First-principles data

## ScRu2Ga [Fm-3m], Ru-99 Moessbauer spectrometry
DFT-r2SCAN results
isomer shift against Ru metal (Ru): -0.45 mm/s
quadrupole coupling (Ru): 0.00 mm/s

## KInS2 [I-4m2]
AK13 results
mean electronic relative permittivity: 3.812
long-wavelength refractive index (mean over directions): 1.952

## MgGaRhO4 [Imma], at 300 K
DFT-r2SCAN results
lattice thermal conductivity (a): 50 W/(m K)
lattice thermal conductivity (b): 62 W/(m K)
lattice thermal conductivity (c): 44 W/(m K)

## guanajuatite (bismuth(III) selenide), (100) surface
r²SCAN+D4 results
surface ionization energy: 5.54 eV

## La3CuSnSe7 [P63], V_Cu
DD-RSH-CAM results
remark: further charges may be stable
transition level above valence band (+1/-1): 0.37 eV
transition level below conduction band (+1/-1): 2.07 eV

## Rh2AuAl [P4/mmm]
DFT-r2SCAN results
field gradient Vzz (Rh): 2.30 ×10²¹ V/m²
field gradient's asymmetry (Rh): 0.00
field gradient Vzz (Al): -0.09 ×10²¹ V/m²
field gradient's asymmetry (Al): 0.00
quadrupole coupling size (Al): 0.321 MHz
highest NQR line (Al): 0.096 MHz

## KSb(CO3)2 [C2/c]
DFT-r2SCAN results
electron effective mass: 5.50 m_e

## Ta4OTe9I4 [C2/c]
r²SCAN+rVV10 results
field gradient Vzz (O): 2.51 ×10²¹ V/m²
field gradient's asymmetry (O): 0.09
quadrupole coupling size (O): 1.55 MHz
highest NQR line (O): 0.464 MHz

## hafnium lead carbide (Hf2PbC) [P63/mmc]
DFT-HSE06 results
theoretical band gap: 0.00 eV

## ScAl4Sb3P2 [P1]
DFT (LDA) results
hole mass (harmonic mean over directions): 0.681 m_e
energy of mixing from ScAl4P5 and ScAl4Sb5 in the I-4 structure: 30.96 meV/atom

## C34H32CoN6O6 [P-1]
r²SCAN+rVV10 results
elastic constant (C45): -8.8 GPa
elastic constant (C46): -2.1 GPa
elastic constant (C56): 3.6 GPa

## Mg2RuGa3 [R-3m], neutral V_Mg, 24-atom cell
TPSS results
density of states within about 0.4 eV of the Fermi level: 0.413 states/eV per atom

## BaSrLi2P2 [P-3m1]
MACE-MPA-0 (machine-learned potential) results
remark: without LO-TO splitting
highest zone-center phonon: 324 cm-1

## cadmium bromide (0001) [4H polytype] on a potassium chloride (110) substrate
r²SCAN+rVV10 results
work of separation: 0.16 J/m²
shortest distance across: 3.37 Å
interface dipole: -0.08 eV

## RuMo2Se4 [P-1], N on Se's site, site 2i at 0.37 0.63 0.27, in the growth that favours it most
r²SCAN with HSE06 band edges results
remark: further charges may be stable
formation energy with Fermi level at valence band top (charge 0): 2.22 eV
formation energy with Fermi level at valence band top (charge -1): 2.55 eV

## K2TlGaSe6 [Cm]
DFT-r2SCAN results
lowest optical phonon at the zone centre (negative if imaginary): 21.11 cm⁻¹